Simulation summary

GGA-PBEsol predicts that cubic ZnTe has a volume of the unit cell of 223.7 Å³ and a number of formula units Z of 4.
HSE gives GaCuAgSc [F-43m] a unit cell volume (16 atoms) of 261.8 Å³.
r²SCAN predicts that Rh2CaB2 [Fddd] has a unit cell volume (40 atoms) of 574.4 Å³.
PW91 predicts that CoAs [P63/mmc] has a volume of the unit cell (Z = 2) of 56.16 Å³ and a volume per atom of 14.04 Å³.
r²SCAN gives Pr3ZnPO4 [P-3m1] a cell volume V of 304.7 Å³, a number of atoms in the cell of 18 and a volume per atom of 16.93 Å³.
N12 gives Ni2Pt2Ru3IrSi8 [Cm] a cell volume of 414.6 Å³ and a number of formula units Z of 2.
HSE gives SnCu2SeS2 [Cc] a unit-cell volume of 513.6 Å³ and a number of formula units Z of 4.
r²SCAN+rVV10 predicts that AgMnI3O9 [P-1] has a cell volume of 834.4 Å³ and a number of formula units Z of 4.